Calculated properties

Bi2FeNaO6 in R3, no. 146 | r²SCAN+U | site magnetic moment (max.) 3.91 μ_B | Js 0.00 T | lowest energy among non-FM spin configurations, referenced to FM -51 meV per magnetic atom
CrMoNi2O8 in Amm2, no. 38 | r²SCAN | site magnetic moment (max.) 1.60 μ_B | Js 0.00 T | lowest energy among non-FM spin configurations, referenced to FM -13 meV per magnetic atom
KFeS2 in C2/c | r²SCAN | site magnetic moment (max.) 3.46 μ_B | Js 0.00 T | lowest energy among non-FM spin configurations, referenced to FM -406 meV per magnetic atom [experiment: KFeS2 (phase not stated): ordered moment 2.43 μB (single crystal, for Fe, 4.2 K, neutron diffraction)]
C4Fe8ScSi4Tb3 in C2/c, no. 15 | r²SCAN (remark: 4f moments left out) | site magnetic moment (max.) 1.95 μ_B | Js 0.00 T | Fermi-level spin polarization magnitude 0.00 % | lowest energy among non-FM spin configurations, referenced to FM -141.1 meV per magnetic atom
Co3Ga7 in Im-3m, no. 229 | r²SCAN | site magnetic moment (max.) 1.12 μ_B | Js 0.00 T | Fermi-level spin polarization magnitude 0.00 % | lowest energy among non-FM spin configurations, referenced to FM -17 meV per magnetic atom
Fe3Ni3O8 in R-3m, no. 166 | r²SCAN | site magnetic moment (max.) 3.75 μ_B | Js 0.00 T | Fermi-level spin polarization magnitude 100 % | lowest energy among non-FM spin configurations, referenced to FM -248 meV per magnetic atom
Cu2Ni2Fe5O12 in C2/m | r²SCAN | site magnetic moment (max.) 3.81 μ_B | Js 0.00 T | lowest energy among non-FM spin configurations, referenced to FM -185 meV per magnetic atom
RhO2 in P42/mnm | r²SCAN (remark: the magnetic order is undecided) | site magnetic moment (max.) 0.32 μ_B | Js 0.26 T | Fermi-level spin polarization magnitude 21 % | lowest energy among non-FM spin configurations, referenced to FM 0.2 meV per magnetic atom
Cd3NaO4 in Pm-3m, no. 221 | r²SCAN (remark: the magnetic order is undecided) | site magnetic moment (max.) 0.16 μ_B | Js 0.08 T | Fermi-level spin polarization magnitude 30 % | lowest energy among non-FM spin configurations, referenced to FM 3 meV per magnetic atom
Y3GaO in Pnma | r²SCAN | site magnetic moment (max.) 0.20 μ_B | Js 0.22 T | Fermi-level spin polarization magnitude 66 %
O10SrV4 in P-1, no. 2 | HSE06 (remark: the magnetic order is undecided) | site magnetic moment (max.) 0.69 μ_B | Js 0.12 T | lowest energy among non-FM spin configurations, referenced to FM 0.0 meV per magnetic atom
BaGa2MoS6 in C2/c, no. 15 | r²SCAN | site magnetic moment (max.) 1.30 μ_B | Js 0.00 T | lowest energy among non-FM spin configurations, referenced to FM -8 meV per magnetic atom
inverse spinel Fe2NiO4 in Imma, no. 74 | r²SCAN+U | site magnetic moment (max.) 3.96 μ_B | Js 0.32 T [experiment: Fe2NiO4 (inverse spinel, Fd-3m): ordered moment 4.73 μB (for Fe, octahedral B site, neutron diffraction); Fe2NiO4 (spinel, Fd-3m): saturation magnetisation 0.341 T (300 K)]
CSr6 in C2/m, no. 12 | r²SCAN (remark: the magnetic order is undecided) | site magnetic moment (max.) 0.05 μ_B | Js 0.02 T | Fermi-level spin polarization magnitude 19 %
NiVO3 in P-1 | r²SCAN+U | site magnetic moment (max.) 1.65 μ_B | Js 0.00 T | lowest energy among non-FM spin configurations, referenced to FM -31 meV per magnetic atom
LiNiO4Sn in Imma, no. 74 | r²SCAN+U | site magnetic moment (max.) 1.02 μ_B | Js 0.15 T | lowest energy among non-FM spin configurations, referenced to FM 4 meV per magnetic atom
Sc2Ti5MoN8 in C2/m | r²SCAN | site magnetic moment (max.) 0.42 μ_B | Js 0.03 T | Fermi-level spin polarization magnitude 1 %
CrP2Se6 in R3, no. 146 | r²SCAN | site magnetic moment (max.) 2.73 μ_B | Js 0.10 T | Fermi-level spin polarization magnitude 100 % | lowest energy among non-FM spin configurations, referenced to FM 8 meV per magnetic atom
Ni7Pd3 in C2/m, no. 12 | OFR2 | site magnetic moment (max.) 0.82 μ_B | Js 0.60 T | Fermi-level spin polarization magnitude 79 % | lowest energy among non-FM spin configurations, referenced to FM 37 meV per magnetic atom
Fe13Ti7O30 in P1 | r²SCAN+U | site magnetic moment (max.) 3.90 μ_B | Js 0.09 T | lowest energy among non-FM spin configurations, referenced to FM -85 meV per magnetic atom
CeRbTe2 in R-3m, no. 166 | r²SCAN | site magnetic moment (max.) 1.05 μ_B | Js 0.00 T
GdMg2Cu in Cmcm | r²SCAN (remark: the magnetic order is undecided) | site magnetic moment (max.) 7.22 μ_B | Js 0.00 T | Fermi-level spin polarization magnitude 0.00 % | lowest energy among non-FM spin configurations, referenced to FM -1 meV per magnetic atom
Ag3NiF6 in P21/c | r²SCAN+U | site magnetic moment (max.) 1.68 μ_B | Js 0.09 T | lowest energy among non-FM spin configurations, referenced to FM 2 meV per magnetic atom
Bi3O11Ru3 in Pn-3, no. 201 | r²SCAN (remark: the magnetic order is undecided) | site magnetic moment (max.) 0.71 μ_B | Js 0.04 T | Fermi-level spin polarization magnitude 41 % | lowest energy among non-FM spin configurations, referenced to FM -29 meV per magnetic atom